Crystal  Space group  System  Functional  Cubic anharmonic force as a percentage of the harmonic force at classical thermal displacements  Percent 4-phonon contribution to τ⁻¹ of heat-carrying phonons  100 × κC/(κP + κC)
La3BiS6  No. 148  at a temperature of 600 K  r2SCAN+rVV10  27  10  21
NaYS2  No. 166  at a temperature of 300 K  DFT-r2SCAN  19  12  2
Ba2CoSbO6  No. 139  at a temperature of 300 K  r2SCAN+U  16  10  7
NiTa2Te2O10  No. 2  at a temperature of 600 K  r2SCAN+U  20  11  23
Nd2SnS5  No. 55  at a temperature of 600 K  DFT-r2SCAN  24  11  17
ZnAlCrS4  Imma  at 300 K  DFT-r2SCAN  17  5  2
Zn3MnSe4  No. 215  at a temperature of 600 K  DFT-r2SCAN  29  16  6
MnPS4  No. 12  at a temperature of 300 K  r2SCAN+rVV10  16  6  1
Ba6Lu2W3O18  No. 166  at a temperature of 600 K  DFT-r2SCAN  22  19  40
ZnMnGeO4  Pnma  at 300 K  r2SCAN+U  16  12  16
Y2(CN2)3  No. 12  at a temperature of 300 K  DFT-r2SCAN  14  11  3
Y3AuO6  No. 2  at a temperature of 300 K  DFT-r2SCAN  14  5  3
Li2ZnGeSe4  Pc  at 600 K  DFT-r2SCAN  30  20  8
ordered SrSe0.25S0.75  No. 123  at a temperature of 600 K  r2SCAN+rVV10  25  14  5
CsGdS2  No. 166  at a temperature of 600 K  r2SCAN+rVV10  29  20  5
BaCaAl4O8  No. 44  at a temperature of 300 K  DFT-r2SCAN  15  8  9